First-principles data

VSb2 (I4/mcm), -3% biaxial strain in the (110) plane, other dimensions held
functional: PET-OMat-S (machine-learned potential)
min. optical phonon freq. at Γ (imag. as negative): 109.9 cm^-1

trigonal S<sub>3</sub>Se<sub>3</sub>Sn<sub>2</sub>Zr (P3m1), uniaxially strained by +1.5% along [11-20]
functional: rVV10
min. optical phonon freq. at Γ (imag. as negative): 21.58 cm^-1

tetragonal AgNbPt<sub>2</sub> (P4/mmm)
functional: GGA-PBEsol
min. optical phonon freq. at Γ (imag. as negative): 95.74 cm^-1

monoclinic HRbS (P2<sub>1</sub>/m), constrained to the CsHS lattice
functional: GGA-PBEsol
min. optical phonon freq. at Γ (imag. as negative): 35.36 cm^-1
orientationally averaged electronic relative permittivity ε<sub>r</sub>,∞: 2.708
static refractive index n(0) averaged over directions: 1.646